{"formula": "C12H20Cl2CuN4O12", "sg": "P-1", "xc": "r²SCAN+rVV10", "shortest H–C bond length [angstrom]": 1.09, "shortest N–C bond length [angstrom]": 1.28, "shortest N–O bond length [angstrom]": 1.40, "shortest O–Cl bond length [angstrom]": 1.44, "shortest N–Cu bond length [angstrom]": 1.95}
{"formula": "Ca3Y3AsP2S3", "sg": "Cm", "xc": "DFT-PBEsol", "remark": "doubtful: the gap is so narrow that the bands may be inverted", "effective mass of electrons [m_e]": 0.26}